DFT results

Y3Ir9Sn3Si2 (yttrium iridium tin silicide) (space group P-62m)
functional: r2SCAN
energy above the hull (EAH): 26 meV/atom
cohesive energy of the solid: 6.38 eV/atom
DOS(E_F): 0.29 per eV per atom
unenhanced Sommerfeld coefficient γ: 11.4 mJ/(mol K²)
density ρ: 13.75 g cm⁻³
SOC-corrected formation energy: -0.728 eV/atom

MnCu4Al5 (space group P4/mmm)
functional: PBEsol+DMFT
electronic specific-heat coefficient γ: 27.73 mJ/(mol K²)

BaMn3Se4 (barium manganese selenide) (space group P3_121)
functional: PET-OMat, harmonic, on a structure that the potential relaxed and DFT didn't
edge ratio ν_high/ν_low of the lowest-lying vibrational band gap predicted by an ML potential (1 for a gapless spectrum): 1
ZPE (MLIP): 23.2 meV/atom
vibrational entropy at 298 K by a learned potential: 337.6 J/(mol K)

Hf-V-Fe compound Hf2V3Fe (space group P6_3/mmc), (10-10) facet, 4.4 Å film
functional: PBEsol+DMFT
electronic specific-heat coefficient γ: 36.462 mJ/(mol K²)